Within r2SCAN, Sc4RuIn (space group C2/c) is found to have a ⟨q_Bader⟩(Sc) of 1.27 e, a ⟨q_Bader⟩(Ru) of -2.75 e and a ⟨q_Bader⟩(In) of -2.32 e.
monoclinic MnSb4Se7 (space group No. 12) was studied in r2SCAN+rVV10, where its B_0 equals 33 GPa.
Within r2SCAN, tetragonal LaCeOs2As2O2 (space group No. 99) is found to have a Ce-projected spin moment magnitude from a calculation with spin-orbit coupling of 0.72 μ_B.
Within r2SCAN, cubic ZrIrCu4 (space group No. 216) is found to have an unscreened Drude plasma frequency ħω_p of 3.44 eV, a lowest bulk plasmon energy of 15.31 eV, a fraction of incident sunlight absorbed by an opaque specimen of 42 %, a daylight transmission at 10 nm thickness of 18 % and an avg. Im ε_inter for λ from 800 to 2500 nm of 40.
The (11-1) surface of CaAu2HfO4 (space group P2/m) was studied in r2SCAN, where its surface energy equals 0.7 J/m².
Within r2SCAN+rVV10, tetragonal MnAg2AuS4 (space group No. 121) (-0.5% (001) biaxial strain) is found to have a DOS near E_F (about ±0.2 eV) of 0.481 states/eV per atom, a spin polarization near the Fermi level of 51.99 %, a largest on-site spin moment of 3.006 μ_B, an elastic strain energy of 0.079 meV per atom and a ⟨σ_∥⟩ (tension positive) of -0.131 GPa.
orthorhombic Eu(SeO3)Cl (space group No. 62) was studied in r2SCAN, where its square root of the a-axis mean-square displacement of Eu at 298 K equals 0.128 Å, its rms vibrational amplitude of Eu in the b direction at 298 K equals 0.092 Å, its root-mean-square displacement of europium along the c axis at 298 K equals 0.111 Å, its square root of the a-axis mean-square displacement of Se at 298 K equals 0.123 Å, its rms vibrational amplitude of Se in the b direction at 298 K equals 0.112 Å and its root-mean-square displacement of selenium along the c axis at 298 K equals 0.124 Å.
Within r2SCAN+rVV10, orthorhombic RbCeZnSe3 (space group No. 63) is found to have an E_above_hull of 7 meV per atom, a cohesive energy per atom of 4.11 eV per atom and a mass density of 4.89 g/cm³.
hexagonal La3IrAl3Si2 (space group No. 189) was studied in r2SCAN, where its electron occupation of the 3p subshell per aluminum atom equals 2.0, its occupied Al 3p band center relative to the Fermi level equals -3.23 eV, its electron occupation of the 3p subshell per silicon atom equals 2.9 and its occupied Si 3p band center relative to the Fermi level equals -2.29 eV.
Within r2SCAN+rVV10, monoclinic GdInCl6 (space group No. 5) is found to have an in-plane effective electron mass m*_e,∥ of 48 m_0, an electron density-of-states effective mass of 9.5 m_0, an effective density of states in the conduction band at room temperature of 7.3e+20 cm⁻³, a separation between the lowest conduction band and the next one of the same spin of 0.00 eV, an exchange splitting between the conduction band minima of the two spin channels of 0.04 eV and an effective hole mass of 2.7 m_0.
tetragonal FePtAuCu (space group No. 119) was studied in MACE-MPA-0 (machine-learned potential), where its E_form equals -0.1 eV per atom.
a titanium diselenide contact to ML tungsten disulfide was studied in r2SCAN+rVV10 with HSE06 band edges (remark: this method failed a lab check: a barrier's change between two contacts, against spectra), where its φ_Bn equals 1.59 eV and its φ_Bp equals 0.479 eV.
Pd4Pt3Zn (space group C2/m) was studied in r2SCAN, where its minimum palladium–platinum bond distance d_min equals 2.71 Å and its minimum palladium–zinc bond distance d_min equals 2.71 Å.
In experiments on SiC (3C, F-43m), the zone-centre LO phonon is 972 cm⁻¹ (bulk value) and the Debye temperature is 1200 K. Within r2SCAN, 21R-silicon carbide is found to have a largest phonon frequency in the Brillouin zone of 978 cm^-1, a highest zone-centre LO frequency of 978 cm^-1, a ⟨ω_ph⟩ of 602 cm^-1, a Debye temperature θ_D from the average phonon frequency of 1156 K, a largest phonon band gap of 108 cm^-1 and a vibrational zero-point energy of 112.0 meV per atom.
Within r2SCAN, La2WO6 (space group Pmn21) is found to have an electron density-of-states effective mass of 1.8 m_0, an effective density of states in the conduction band at room temperature of 6e+19 cm⁻³, an energy difference between the first and second conduction bands of 0.00 eV, an effective hole mass of 9.4 m_0, a density of states effective mass of holes of 9.6 m_0 and an effective density of states in the valence band at room temperature of 7.5e+20 cm⁻³.
Y3O2(SeO3)2Cl (space group Pnma) (at 300 K) was studied in r2SCAN, where its κ_ph ∥ a equals 1.8 W/m-K, its lattice thermal conductivity along the b axis equals 1.5 W/m-K and its LTC along the c-axis equals 1.7 W/m-K.